First-principles data

Formula & Space group & Functional & Remark & Result \\
\hline
ScPt2In & Fm-3m & r2SCAN & - & unit cell volume (Z = 4) 280.6 Å³ \\
Hg₃S₂Se & P3m1 & LDA & - & unit cell volume (6 atoms) 155.7 Å³ \\
MgNi₄O₈ & R-3m & MACE-MPA-0 (machine-learned potential) & - & unit cell volume (hexagonal axes) 403.8 Å³; number of formula units Z 3 \\
Sn₄CuAu₃ & P-3m1 & AM05 & - & unit cell volume (8 atoms) 173.5 Å³ \\
Ti & Pm-3n & r2SCAN & doubtful & unit cell volume 141.9 Å³; number of atoms in the cell 8 \\
Ca₂HfTaN₄ & P2/m & PBEsol & - & unit cell volume (Z = 1) 97.78 Å³ \\
ScAgNiGa & P-6m2 & PBEsol & - & unit cell volume 128.1 Å³; number of atoms in the cell 8; volume per atom 16.01 Å³ \\
rhombohedral BaCeO₃ & - & PBEsol & - & unit cell volume (hexagonal axes, Z = 6) 503.0 Å³ \\